Simulation summary

We ran HSE06 hybrid DFT on yttrium incorporated on the hafnium sublattice complexed with hydrogen in an interstitial position in HfO4Zr (Pc) (modeled as an ordered alloy) and found that its metastable E(0/-1) - E_VBM is 5.38 eV, its metastable E_CBM - E(0/-1) is 0.20 eV, its metastable E(-1/-2) - E_VBM is 2.66 eV and its metastable E_CBM - E(-1/-2) is 2.93 eV.
We ran HSE06 hybrid DFT on Al on Si's site next to F on O's site in HfSiO4 (I41/amd) (remark: Al_Si–F_O(-2) has rearranged away from the named sites; the host may rearrange around Al_Si–F_O(-2)) and found that its metastable E(-1/-2) - E_VBM is 5.80 eV and its metastable E_CBM - E(-1/-2) is 1.44 eV.